compound & space group & system & theory & remark & result \\
\hline
MoSeTe & Imm2 & Bi on the Se site (site 2 of 2), 1-in-8 replacement & BEEF-vdW & doubtful: the moment doesn't fit the electron count, so bands are partly filled on this k-mesh & calculated largest spacing between adjacent energy levels near the Fermi level 0.472 eV; calculated occupied-unoccupied gap 0.000 eV \\
Rh$_{2}$CoFe$_{5}$ & I4/mmm & - & r2SCAN + spin-orbit coupling & - & cobalt orbital moment m$_{orb}$ for S ∥ c 0.065 μB \\
ordered Sn$_{0.5}$Ge$_{0.5}$O$_{2}$ & I4$_{1}$md & Ge self-interstitial, growth conditions giving the lowest defect formation energy & r2SCAN with HSE06 band edges & further charges may be stable & defect formation energy at mid-gap 0.00 eV \\
ZnFe2F6 & P42/mnm & at 300 K & r2SCAN+U & - & cubic-to-harmonic force ratio in percent at classical thermal displacements 23; 100 × τ$_{4ph}$⁻¹/τ$_{total}$⁻¹ for heat-carrying modes 12; off-diagonal contribution to lattice thermal conductivity in percent 9 \\